[r2SCAN+rVV10] (001) InTeS surface (#14), InTeS termination above InTeS, from the bulk band edges: conduction band minimum below the vacuum level = 5.21 eV
[DFT (PBEsol)] Ga₅AlN₅P (#8), nitrogen-site carbon (site 4 of 5), 10% C doping: density of states within about 0.4 eV of the Fermi energy = 0.093 states/eV per atom
[r2SCAN meta-GGA] 2H-MoSe2 (P63/mmc): VBM shift per unit temperature at 300 K excluding lattice expansion = 0.01 meV/K, VBM ZPR (fixed lattice) = 5 meV, VBM renormalization at 300 K without thermal expansion = 7 meV
[r2SCAN meta-GGA] ZrCoCuSi₂ (#119): plasma frequency = 2.15 eV, √⟨v_F²⟩ = 2.99 ×10⁵ m/s, ρλ = 34.9 ×10⁻¹⁶ Ω m², minimum plasma frequency = 1.95 eV, ω_p,max = 2.49 eV, ρ × λ (best axis) = 27.2 ×10⁻¹⁶ Ω m²
[DFT (PBEsol)] Ca6AuSb2 (P-62m): volume = 29.5 Å^3/atom
[r2SCAN+rVV10] RbPuTe₂ (#194): volume = 38.6 Å^3/atom
[HSE06 hybrid DFT] beta-Ga₂O₃ (#12), hydrogen–chlorine defect pair (Hᵢ–Cl_O): total magnetisation (charge state +2) = 0 Bohr magnetons, total magnetisation (charge state 0) = 0 Bohr magnetons
[HSE12s] Sr₄Y₃Sc₅O₁₆ (#6): hole effective mass (harmonic mean over directions) = 2.030 mₑ, energy of mixing ΔE_mix (reference states: SrY₂O₄ and SrSc₂O₄, both in space group Pnma) = 19.52 meV/atom
[G0W0 from r2SCAN] Ba2PtSi2O7 (P-421m): one-shot GW band gap = 4.36 eV
[r2SCAN meta-GGA] Ca5PN5 (Pbcm): computed band-gap energy = 2.32 eV
[HSE06+BSE] orthorhombic tridymite (SiO2) (C2221), -0.5% biaxial strain in the (001) plane: ground-state direct-exciton binding energy = 1.358 eV, refractive index n at 589 nm with electron-hole interaction = 1.543 [measured: unstrained SiO2 (amorphous): refractive index 1.458 (visible); unstrained SiO2 (α-quartz, P3121): exciton binding energy 0.6 eV (single crystal, approximate, absorption edge minus first exciton peak)]
[r2SCAN meta-GGA] Mg₂In (#59): In 5s PDOS at E_F (states/eV/In atom) = 0.094, In 5p PDOS at E_F (states/eV/In atom) = 0.36
[HSE06 hybrid DFT] Cs₄TeS₅ (#11): computed minimum direct band gap = 2.40 eV, computed E_g (with SOC) = 2.36 eV
[vdW-DF2] FeSO4 (Pnma): computed band-gap energy = 0.60 eV
[r2SCAN+U] Zn0.25Fe0.75V2O4 (I41/a), random alloy: enthalpy of formation = -2.27 eV per atom
[r2SCAN+rVV10] C₂₆H₁₈I₂N₂Pd (#2): volume = 11.3 Å^3/atom